Calculated properties

compound	space group	functional	result
CoPrSi	P4/nmm	r2SCAN+rVV10	one-dimensional r.m.s. amplitude of vibration of praseodymium atoms at 298 K 0.077 Å; one-dimensional r.m.s. amplitude of vibration of cobalt atoms at 298 K 0.076 Å; one-dimensional r.m.s. amplitude of vibration of silicon atoms at 298 K 0.079 Å
MgLi2GeO4	Pmn21	r²SCAN	one-dimensional r.m.s. amplitude of vibration of lithium atoms at 298 K 0.101 Å; one-dimensional r.m.s. amplitude of vibration of magnesium atoms at 298 K 0.082 Å; one-dimensional r.m.s. amplitude of vibration of germanium atoms at 298 K 0.069 Å; one-dimensional r.m.s. amplitude of vibration of oxygen atoms at 298 K 0.083 Å
TmSeO3F	P21/c	r²SCAN	one-dimensional r.m.s. amplitude of vibration of thulium atoms at 298 K 0.071 Å; one-dimensional r.m.s. amplitude of vibration of selenium atoms at 298 K 0.073 Å; one-dimensional r.m.s. amplitude of vibration of oxygen atoms at 298 K 0.095 Å; one-dimensional r.m.s. amplitude of vibration of fluorine atoms at 298 K 0.102 Å
HoCrO3	Pnma	r2SCAN+U	one-dimensional r.m.s. amplitude of vibration of holmium atoms at 298 K 0.062 Å; one-dimensional r.m.s. amplitude of vibration of chromium atoms at 298 K 0.052 Å; one-dimensional r.m.s. amplitude of vibration of oxygen atoms at 298 K 0.070 Å
Ga3Y2La3O12	Ia-3d	r²SCAN	one-dimensional r.m.s. amplitude of vibration of lanthanum atoms at 298 K 0.070 Å; one-dimensional r.m.s. amplitude of vibration of yttrium atoms at 298 K 0.068 Å; one-dimensional r.m.s. amplitude of vibration of gallium atoms at 298 K 0.067 Å; one-dimensional r.m.s. amplitude of vibration of oxygen atoms at 298 K 0.080 Å
Mg2GeO4	Pnma	r²SCAN	one-dimensional r.m.s. amplitude of vibration of magnesium atoms at 298 K 0.074 Å; one-dimensional r.m.s. amplitude of vibration of germanium atoms at 298 K 0.062 Å; one-dimensional r.m.s. amplitude of vibration of oxygen atoms at 298 K 0.074 Å
CoBiSbO6	P42nm	r2SCAN+U	one-dimensional r.m.s. amplitude of vibration of bismuth atoms at 298 K 0.057 Å; one-dimensional r.m.s. amplitude of vibration of cobalt atoms at 298 K 0.068 Å; one-dimensional r.m.s. amplitude of vibration of antimony atoms at 298 K 0.055 Å; one-dimensional r.m.s. amplitude of vibration of oxygen atoms at 298 K 0.081 Å
BaGd2PtO5	P4/mbm	r²SCAN	one-dimensional r.m.s. amplitude of vibration of barium atoms at 298 K 0.087 Å; one-dimensional r.m.s. amplitude of vibration of gadolinium atoms at 298 K 0.067 Å; one-dimensional r.m.s. amplitude of vibration of platinum atoms at 298 K 0.058 Å; one-dimensional r.m.s. amplitude of vibration of oxygen atoms at 298 K 0.092 Å